First-principles data

compound	space group	functional	result
CaAg2Al2	I4/mmm	r²SCAN	unit cell volume 207.7 Å³; number of formula units Z 2
MgPd2Si2	I4/mmm, tetragonal	r²SCAN	unit cell volume (Z = 2) 163.0 Å³
SSe3SiSn	P3m1, trigonal	PBE+D3(BJ)	unit cell volume 134.3 Å³; number of atoms in the cell 6; volume per atom 22.38 Å³
Ga8N5P3	P3m1, trigonal	GGA-PBE	unit cell volume 238.0 Å³; number of atoms in the cell 16; volume per atom 14.87 Å³
AsCd2Cl	R3m, rhombohedral	WC	unit cell volume (hexagonal axes) 343.6 Å³; number of formula units Z 3
GeSi5TiW2	I4mm, tetragonal	GGA-PBEsol	unit cell volume 247.9 Å³; number of atoms in the cell 18
Cs4Na2Li2TeSe3	Fmm2	HSE06	unit cell volume 1609 Å³; number of formula units Z 4
NbTaMo2	Fm-3m	GGA-PBEsol	unit cell volume 260.9 Å³; number of atoms in the cell 16
beta-BaCu2S2	-	r²SCAN	unit cell volume 191.0 Å³; number of atoms in the cell 10; volume per atom 19.10 Å³
Nb	Im-3m	GGA-PBE	unit cell volume (2 atoms) 36.21 Å³
ordered Hg0.25Zn0.75Se	I-42m, tetragonal	PET-MAD-S 1.6 (machine-learned potential)	unit cell volume 388.9 Å³; number of atoms in the cell 16
Bi2InO8Tl	C2/m, monoclinic	HSE06	unit cell volume 386.1 Å³; number of atoms in the cell 24; volume per atom 16.09 Å³
cinnabar (mercury sulfide)	-	r²SCAN	unit cell volume 152.1 Å³; number of atoms in the cell 6
CPTa3	Cmcm, orthorhombic	r²SCAN	unit cell volume (Z = 4) 278.5 Å³
NbNiSi	P4/nmm, tetragonal	r²SCAN	unit cell volume 80.86 Å³; number of atoms in the cell 6
Rb6OSe2	P-3m1	r2SCAN+rVV10	unit cell volume 287.7 Å³; number of atoms in the cell 9; volume per atom 31.97 Å³
AlGa3Te4	P3m1, trigonal	r2SCAN+rVV10	unit cell volume 245.7 Å³; number of formula units Z 1
monoclinic AlGaO3	C2/m, monoclinic	PET-MAD-S 1.6 (machine-learned potential)	unit cell volume 197.0 Å³; number of formula units Z 4
CuAu-I ordered As2GaIn	P-4m2, tetragonal	GGA-PBE	unit cell volume 106.5 Å³; number of formula units Z 1
O4SnTi	Pmn2_1, orthorhombic	GGA-PBEsol	unit cell volume 135.2 Å³; number of formula units Z 2
OSe5Zn6	Pm, monoclinic	r²SCAN	unit cell volume (Z = 1) 247.9 Å³
cubic aluminum nitride	F-43m, cubic	rVV10	unit cell volume (Z = 4) 86.02 Å³; volume per atom 10.75 Å³
NiMo3Te4	P1	r2SCAN+rVV10	unit cell volume (16 atoms) 364.6 Å³; volume per atom 22.79 Å³
BCInV5	Imm2, orthorhombic	vdW-DF2	unit cell volume (Z = 2) 212.2 Å³; volume per atom 13.26 Å³